Computed values

Task: estimate the DFT (r2SCAN) result for orthorhombic silicon(IV) oxide (SiO<sub>2</sub>) (No. 74).
Answer: hole effective mass along a 1.2 mₑ, hole mass along the b-axis 6.8 mₑ and hole effective mass along c 23 mₑ

Q: What does r²SCAN+rVV10 give for TlAg2CaCl8 (P2/m)?
A: The hole mass along the b-axis is 1.1 mₑ, the m<sub>h</sub>* (8° from c*) is 15 mₑ and the m<sub>h</sub>* (8° from a) is 28 mₑ.

Q: What does DFT (r2SCAN) give for Cs3NpO4(OH)2·3H2O (C2/c)?
A: The m<sub>h</sub>* (14° from c*) is 10 mₑ and the m<sub>h</sub>* (14° from a) is 24 mₑ.

Task: estimate the r²SCAN+rVV10 result for AuSnPSe3 (P-1).
Answer: hole effective mass at 12° from the a* axis 0.38 mₑ, m<sub>h</sub>* (17° from c*) 0.86 mₑ and m<sub>h</sub>* (18° from b) 2.2 mₑ

Task: estimate the r²SCAN+U result for Fe4OF7 (Cm).
Answer: hole effective mass along c 34 mₑ

Task: estimate the r²SCAN+rVV10 result for tetragonal Fr<sub>4</sub>Ca<sub>3</sub>Cl<sub>10</sub> (No. 139).
Answer: effective mass of holes in the a–b plane 4.5 mₑ and hole effective mass along c 27 mₑ

Q: What does r²SCAN+rVV10 give for hexagonal Cs<sub>6</sub>PbS<sub>4</sub> (No. 186)?
A: The effective mass of holes in the a–b plane is 8.2 mₑ and the hole effective mass along c is 47 mₑ.

Q: What does DFT (r2SCAN) give for rhombohedral RbScO<sub>2</sub> (No. 166)?
A: The effective mass of holes in the a–b plane is 1.8 mₑ and the hole effective mass along c is 2.6 mₑ.